Calculated properties

compound & space group & method & remark & net magnetisation per formula unit [μ_B] \\
\hline
Tl$_{4}$Ag$_{2}$Se$_{3}$ & No. 12 & DFT (r2SCAN) & - & 0.00 \\
NiPuF$_{6}$ & No. 148 & r²SCAN+U & - & 2.0 \\
YSc2ZnC & P4/mmm & DFT (r2SCAN) & - & 0.62 \\
YNiSnSb & No. 122 & DFT (PBE) & - & 0.00 \\
ErCu2Ga2 & I4/mmm & DFT (r2SCAN) & 4f moments left out & 0.00 \\
CrCdO$_{6}$I & No. 149 & DFT (r2SCAN) & other calculations of this phase find no net moment & 3.00 \\
Mg$_{3}$Ag & No. 221 & DFT (r2SCAN) & - & 0.00 \\
CsPCl6 & R-3m & r²SCAN+rVV10 & - & 0.00 \\
MnCo$_{2}$Ge & No. 225 & DFT (PBE) & - & 5.00 \\
NaCaScWO$_{6}$ & No. 4 & r²SCAN+U & - & 0.00 \\
MoF3 & R-3c & DFT (r2SCAN) & not the ground state & 3.0 \\
PdSiSe$_{3}$ & No. 65 & r²SCAN+rVV10 & - & 0.00 \\
LiCaP & No. 62 & DFT (r2SCAN) & - & 0.00 \\
FePtNi$_{6}$ & No. 123 & DFT (r2SCAN) & - & 7.68 \\
KTiO$_{2}$F & No. 51 & r²SCAN+rVV10 & - & 0.00 \\
Hf$_{2}$TiAu$_{9}$ & No. 164 & DFT (r2SCAN) & another spin order may be lower & 2.13 \\
Mn2Co2N & Cmmm & DFT (r2SCAN) & another spin order may be lower & 8.19 \\
B$_{3}$O$_{3}$N & No. 155 & DFT (r2SCAN) & - & 0.00 \\
RbCuH$_{2}$ & No. 123 & DFT (r2SCAN) & - & 0.00 \\
Li$_{3}$Fe$_{2}$O$_{5}$ & No. 9 & r²SCAN+U & - & 0.00 \\
Li3TlSnSe4 & P-43m & DFT (r2SCAN) & - & 0.00 \\
CaCd$_{2}$ & No. 227 & DFT (PBE) & - & 0.00 \\
CaAgVO$_{4}$ & No. 63 & DFT (r2SCAN) & - & 0.00 \\
RbScO$_{2}$ & No. 194 & DFT (r2SCAN) & - & 0.00 \\